According to r2SCAN+rVV10, Rb3KAg2Sb2 (space group Pm) has a n(Sb 5s) per atom summed over filled states of 1.7, an occupied Sb 5s band center relative to the valence band maximum of -8.09 eV, a n(Sb 5p) per atom summed over filled states of 4.5 and an occupied Sb 5p band center relative to the valence band maximum of -0.84 eV.
According to r2SCAN+rVV10, C17H18N2OS (space group P-1, no. 2) has a formation energy per atom of -0.1 eV per atom.
According to r²SCAN, Th5Si4 (space group Pnma, no. 62) has a volume of 26 Å^3/atom.
According to r²SCAN, ZrNbMoIr (space group F-43m, no. 216) has a shear modulus of 99.4 GPa, a modulus of elasticity in tension of 259 GPa, a Poisson ratio (ν) of 0.30, a theoretical density of 11.5 g/cm³, a bulk modulus −V(∂P/∂V) of 220 GPa and a universal anisotropy index A^U of 0.41.
According to r²SCAN, La2RhAgGa (space group P21/m) has a ρλ figure of merit along the worst transport axis of 27.1 ×10⁻¹⁶ Ω m².
At the r²SCAN level, a (10-12)-oriented CaGa2 surface (space group P63/mmc, no. 194) (terminated by Ga over Ga and 2 Ca) shows an outward shift δz of outer Ga atoms with respect to mid-slab of -0.46 angstrom.
According to r²SCAN, a (110)-oriented SrCu2O3 surface (space group Cmmm, no. 65) (terminated by a half-occupied layer of O over Cu, O and Sr) has a surface formation energy of 1.2 J/m2.
According to r2SCAN+rVV10, LaScSe3 (space group Pnma, no. 62) has a closest Sc–Se contact distance of 2.62 angstrom and a closest La–Se contact distance of 3.10 angstrom.
According to HSE06 + spin-orbit coupling, MoSeS (space group P-6m2, no. 187) has an a-axis electrical conductivity per relaxation time σ/τ of the undoped material at 600 K of 0.0011 ×10¹⁸ per Ω m s, an a-axis electrical conductivity per relaxation time σ/τ of the undoped material at 900 K of 0.042 ×10¹⁸ per Ω m s, a relaxation-time-normalized electrical conductivity of the undoped crystal parallel to the c axis at 600 K of 0.00012 ×10¹⁸ per Ω m s and a relaxation-time-normalized electrical conductivity of the undoped crystal parallel to the c axis at 900 K of 0.0045 ×10¹⁸ per Ω m s.
According to r²SCAN, Ba2LaF7 (space group Cm, no. 8) has a hole mass parallel to the c-axis of 2.3 m_0.
At the r2SCAN+rVV10 level, NaBa4P3O (space group I4/mcm) shows a CBM effective mass of 0.60 m_0.
At the r2SCAN+rVV10 level, BiF3 (space group Cmcm, no. 63) shows a n(Bi 6s) per atom summed over filled states of 1.9, an occupied Bi 6s band center relative to the valence band maximum of -6.91 eV, a n(Bi 6p) per atom summed over filled states of 1.0, an occupied Bi 6p band center relative to the valence band maximum of -3.62 eV, a n(F 2p) per atom summed over filled states of 5.6 and an occupied F 2p band center relative to the valence band maximum of -2.28 eV.
According to r2SCAN + spin-orbit coupling, positive charge carriers (holes) in tetragonal TlInSe2 (space group I4/mcm, no. 140) (remark: The undoped crystal's own electrons and holes change the coefficient by 10 μV/K or more up to 10¹⁸ per cm³ at 900 K, and the second set's often at heavier doping and lower temperature too. Those values hang on the gap, and on giving electrons and holes the same relaxation time. r2SCAN usually makes a gap too narrow. HSE06 gives these bands a gap of 0.89 eV) has a S (300 K, doping 1e+18 cm⁻³) of 422 μV/K, a S (300 K, doping 1e+19 cm⁻³) of 230 μV/K and a S (300 K, doping 1e+20 cm⁻³) of 76 μV/K.
According to DD-RSH-CAM, a H-for-O substitution in Pb2ZrTiO6 (space group R3m, no. 160) (site 9b at 0.17 0.83 0.29) has a zero-phonon transition energy for hole capture by the q = 0 defect of 2.82 eV, a Franck–Condon shift for hole capture at charge 0 of 1.14 eV, a mean phonon energy of the q → q + 1 hole-capture transition with q = 0 of 88 meV, a classical hole capture barrier from the configuration coordinate diagram (initial charge 0) of 0.62 eV, a vertical emission energy for radiative hole capture by the 0 state of 1.68 eV and an emission FWHM at 300 K for hole capture in charge state 0 of 0.77 eV.
According to r2SCAN+U, MnAl2WO8 (space group Cmmm, no. 65) has a magnetic moment per atom of 0.0 μ_B/atom.
At the SevenNet-0 (machine-learned potential) level, NaCuHgSiSSe3 (space group P1, no. 1) shows a lowest ω_opt(Γ) (< 0 if imaginary) of 29.63 cm^-1.
According to r2SCAN+U, BaSr3Mn4O12 (space group P-6m2, no. 187) has a density of states effective mass for electrons of 5.3 m_0, a Nc at 300 K of 3e+20 cm^-3, a separation between the lowest conduction band and the next one of the same spin of 0.00 eV, a hole effective mass mh* of 2.1 m_0, a hole DOS mass mdh of 1.9 m_0 and a Nv at 300 K of 6.4e+19 cm^-3.
At the r2SCAN+rVV10 level, C14H11DyN2O11 (space group P-1) shows an energy separation between the two highest valence bands of 0.02 eV.
According to vdW-DF-cx, Ti4Fe (space group I4/m) has a formation energy per atom of -0.2 eV per atom.
At the r²SCAN level, YBO3 (space group R-3c) shows a vib. free energy (50 K) of 93 meV per atom, a vib. free energy (100 K) of 92 meV per atom, a vib. free energy (200 K) of 84 meV per atom, a vib. free energy (298 K) of 70 meV per atom, a vib. free energy (600 K) of -6 meV per atom and a vib. free energy (1000 K) of -156 meV per atom.
At the HSE level, a Cl interstitial defect in Ta28.57O71.43 glass (at.%) (mean over sites) (remark: this method failed its lab check; a learned potential made the glass) shows a U_eff (q = 0) of -1.13 eV.
According to r²SCAN, Rb2Hg2TeSe (space group C2/m, no. 12) has an average electronic part of the relative permittivity of 4.425 and a direction-averaged n(0) of 2.103.
According to r²SCAN, O 1s core-level photoemission in α-MoO3 (space group Pnma, no. 62) (reference: IrO2, in space group 136) has an EB measured from E_VBM of 528.33 eV, a XPS chemical shift of -1.67 eV, an initial-state component of the XPS chemical shift of -2.71 eV and a core-level shift due to final-state effects of 1.04 eV.
At the r²SCAN level, LiPuOTe (space group P4/nmm, no. 129) shows a Nv at 300 K of 2.3e+20 cm^-3, a VB1–VB2 splitting in the spin channel of the VBM of 0.00 eV and a separation of the valence-band edges of the two spin channels of 1.23 eV.
At the r²SCAN level, Dy2CuB8O16 (space group P21/c) (at 300 K) shows a phonon thermal conductivity in the a direction inside one 100 nm grain of 4.9 W/(m·K), an intragrain lattice thermal conductivity along b for a grain size of 100 nm of 2.6 W/(m·K) and a lattice contribution to the thermal conductivity along c within one grain of size 100 nm of 2.4 W/(m·K).
According to r²SCAN, YbRuIrSi2 (space group I-4m2) has an asymmetry parameter of the electric field gradient at Ru of 0.00, an EFG tensor eigenvalue Vzz for Si of 1.39 ×10²¹ V/m² and an asymmetry parameter of the electric field gradient at Si of 0.53.
At the r2SCAN with HSE06 band edges level, a H interstitial defect in W2O3(PO4)2 (space group Pnma, no. 62) (in the growth that favours it most) (remark: further charges may be stable) shows an E_form (EF at midgap) of -0.84 eV.
According to r2SCAN with HSE06 band edges, an O vacancy in P4ON6 (space group Pnnm, no. 58) (remark: further charges may be stable) has a zero-phonon transition energy for hole capture by the q = -1 defect of 4.09 eV, a Franck–Condon shift for hole capture at charge -1 of 1.20 eV, a mean phonon energy of the q → q + 1 hole-capture transition with q = -1 of 75 meV, a classical hole capture barrier from the configuration coordinate diagram (initial charge -1) of 1.74 eV, a vertical emission energy for radiative hole capture by the -1 state of 2.89 eV and an emission FWHM at 300 K for hole capture in charge state -1 of 0.74 eV.
According to r²SCAN, NiCu4ZnAl2 (space group P4/mmm, no. 123) has a formation energy per atom of -0.2 eV per atom.
At the r2SCAN+rVV10 level, NaBiSnCl6 (space group P-31c, no. 163) shows an energy above the convex hull of 28 meV per atom, a cohesive energy of 3.07 eV per atom, a theoretical density of 3.68 g/cm³ and a DFT+SOC formation energy of -1.353 eV per atom.
At the r²SCAN level, Ge substituting for Sn in Cu2ZnSnS4 (space group P-42c) (1 in 4) shows a length of lattice vector a of 5.388 angstrom, a c lattice constant of 10.75 angstrom, an average distance from the impurity site to the 4 nearest atoms of 2.275 angstrom and a ΔV/V (per-atom volumes) of -1.633 %.
According to mBJ, perovskite SrBiO3 (+1.5% biaxial strain in the (010) plane) has a computed band gap Eg of 0.8 eV.